DFT results

arsenopyrite-type RuSbTe (P21/c) was studied in SevenNet-l3i5 (machine-learned potential), where its conventional cell volume equals 271.8 Å³ and its number of atoms in the cell equals 12.

Au4Al (R-3m) was studied in PET-OMat-S (machine-learned potential), where its conventional cell volume (hexagonal axes) equals 266.8 Å³ and its number of atoms in the cell equals 15.